{"formula": "Ni-Rh compound NiRh2", "sg": "I4/mmm, no. 139", "xc": "DFT-HSE06", "calculated VBM–CBM gap [eV]": 0.0}
{"formula": "HfNi2Si2 (hafnium nickel silicide)", "sg": "P4/nmm, no. 129", "xc": "DFT-HSE06", "calculated VBM–CBM gap [eV]": 0.0}
{"formula": "Ba-Ag-In compound Ba6Ag2In", "sg": "Immm, no. 71", "xc": "DFT-r2SCAN", "calculated VBM–CBM gap [eV]": 0.0}
{"formula": "RuAsSe", "sg": "P2_1/c, no. 14", "xc": "DFT-r2SCAN", "calculated VBM–CBM gap [eV]": 0.7}
{"formula": "CaFe2(HPO4)(PO4)2", "sg": "P2_1/c, no. 14", "xc": "r²SCAN+U", "calculated VBM–CBM gap [eV]": 2.3}
{"formula": "MgSc2ZrO", "sg": "P4/mmm", "xc": "HISS", "calculated VBM–CBM gap [eV]": 0.0}
{"formula": "ordered Sr0.5Ca0.5I2", "sg": "P2/m, no. 10", "xc": "DFT-HSE06", "calculated VBM–CBM gap [eV]": 4.5}
{"formula": "K2ZrRe2N6 (potassium zirconium rhenium nitride)", "sg": "C2/m, no. 12", "xc": "DFT-HSE06", "calculated VBM–CBM gap [eV]": 1.4}
{"formula": "Ti-V compound TiV3", "sg": "P4/nmm, no. 129", "xc": "HISS", "remark": "doubtful: it relaxed to a cell whose proportions differ from the given one's by over 8%", "calculated VBM–CBM gap [eV]": 0.0}
{"formula": "CsAgTe", "sg": "P-6m2", "xc": "DFT-r2SCAN", "calculated VBM–CBM gap [eV]": 0.9}
{"formula": "Mg-La-Ga compound MgLaGa2", "sg": "P4/mmm, no. 123", "xc": "rev-vdW-DF2", "calculated VBM–CBM gap [eV]": 0.0}
{"formula": "ThAsTe", "sg": "P4/nmm, no. 129", "xc": "r²SCAN+rVV10", "calculated VBM–CBM gap [eV]": 0.0}
{"formula": "Pb2Se3 (lead selenide)", "sg": "R-3c, no. 167", "case": "-1% biaxial strain in the (0001) plane", "xc": "TM", "calculated VBM–CBM gap [eV]": 0.0}
{"formula": "LiTlPuBr6 (lithium thallium plutonium bromide)", "sg": "P-31c, no. 163", "xc": "DFT-HSE06", "calculated VBM–CBM gap [eV]": 1.4}
{"formula": "Sc-Zr-Ga compound Sc4ZrGa5", "sg": "P4/mmm, no. 123", "xc": "DFT-r2SCAN", "calculated VBM–CBM gap [eV]": 0.0}
{"formula": "Na2NiC4 (sodium nickel carbide)", "sg": "C2/m, no. 12", "xc": "DFT-HSE06", "calculated VBM–CBM gap [eV]": 2.3}
{"formula": "Sr3Gd4O9", "sg": "R3", "xc": "DFT-HSE06", "calculated VBM–CBM gap [eV]": 4.8}
{"formula": "MgW0.1Mo0.9O4", "sg": "P2/c", "case": "random alloy", "xc": "DFT-HSE06", "calculated VBM–CBM gap [eV]": 4.0}
{"formula": "HgTa2O6", "sg": "P42/mnm", "case": "+3% biaxial strain in the (001) plane, other dimensions held", "xc": "DFT-HSE06", "calculated VBM–CBM gap [eV]": 3.5}
{"formula": "ZnSiO3", "sg": "R3c, no. 161", "xc": "QSGW", "calculated VBM–CBM gap [eV]": 7.4}
{"formula": "VNi2Si2 (vanadium nickel silicide)", "sg": "P4/mbm, no. 127", "xc": "DFT (LDA)", "calculated VBM–CBM gap [eV]": 0.0}
{"formula": "Cd2CrAl3O8", "sg": "R-3m", "case": "+1.12% shear strain between [11-20] and [0001]", "xc": "DFT-HSE06", "calculated VBM–CBM gap [eV]": 4.1}
{"formula": "Ba2PtCmO6", "sg": "Fm-3m, no. 225", "xc": "DFT-HSE06", "calculated VBM–CBM gap [eV]": 0.0}
{"formula": "layered LiCrO2", "xc": "DFT-r2SCAN", "calculated VBM–CBM gap [eV]": 3.0}